Calculated properties

In2VO5 (space group Pna21), (100) surface, ending in 2 O over InV, from the bulk band edges
functional: r²SCAN+U
valence band maximum below the vacuum level: 4.9 eV

C10H12N2O6S2 (space group P2_1/c)
functional: r²SCAN+rVV10
number of 2p electrons per carbon atom in filled states: 2.9
band center ε_2p − E_VBM of occupied C states: -4.78 eV
number of 1s electrons per hydrogen atom in filled states: 0.6
band center ε_1s − E_VBM of occupied H states: -7.06 eV
number of 2p electrons per oxygen atom in filled states: 4.9
band center ε_2p − E_VBM of occupied O states: -3.55 eV

ZrTiSe2Te2 (space group P3m1)
functional: r²SCAN+D3(BJ)
volume: 26 A^3/atom

Hg6BeS2Se5 (space group R3m)
functional: MACE-MPA-0+D3(BJ) (machine-learned potential)
bulk modulus B: 52 GPa